{"formula": "Fe₂TlS₂", "sg": "I4/mmm, no. 139", "xc": "AM05", "unit cell volume [Å³]": 168.9, "number of atoms in the cell": 10}
{"formula": "RbCdYBr3Cl3", "sg": "P1", "xc": "r2SCAN-L", "unit cell volume [Å³]": 306.6, "number of atoms in the cell": 9}
{"formula": "CrP₂ (chromium diphosphide)", "sg": "C2/m, no. 12", "xc": "DFT-r2SCAN", "unit cell volume [Å³]": 150.3, "number of atoms in the cell": 12, "volume per atom [Å³]": 12.52}
{"formula": "HfTiNi₆", "sg": "Cmmm, no. 65", "xc": "HISS", "unit cell volume [Å³]": 190.7, "number of formula units Z": 2}
{"formula": "ZrNb₄Si₂Sb", "sg": "I4/mcm, no. 140", "xc": "DFT-r2SCAN", "unit cell volume [Å³]": 565.1, "number of formula units Z": 4, "volume per atom [Å³]": 17.66}
{"formula": "InCdSb", "sg": "R3m, no. 160", "xc": "PET-OMAD-S (machine-learned potential)", "unit cell volume (hexagonal axes) [Å³]": 486.9, "number of formula units Z": 6}
{"formula": "CaMn₂SnO₆", "sg": "R3, no. 146", "xc": "r2SCAN+U", "unit cell volume (hexagonal axes) [Å³]": 348.9, "number of atoms in the cell": 30}
{"formula": "Nb₄CrMn₃", "sg": "P4/mmm, no. 123", "xc": "DFT-PBEsol", "unit cell volume (Z = 1) [Å³]": 111.8}
{"formula": "MgBePb₂As₄", "sg": "I-4, no. 82", "xc": "rVV10", "unit cell volume [Å³]": 438.2, "number of formula units Z": 2}
{"formula": "ZrNiAl", "sg": "P-62m, no. 189", "xc": "WC", "unit cell volume [Å³]": 141.0, "number of atoms in the cell": 9}
{"formula": "Ca₂SnS₃", "sg": "Immm, no. 71", "xc": "PET-OMAD-S (machine-learned potential)", "unit cell volume [Å³]": 276.1, "number of formula units Z": 2}
{"formula": "WAlO₄", "sg": "Immm, no. 71", "xc": "PET-MAD-S 1.6 (machine-learned potential)", "unit cell volume [Å³]": 486.5, "number of formula units Z": 8}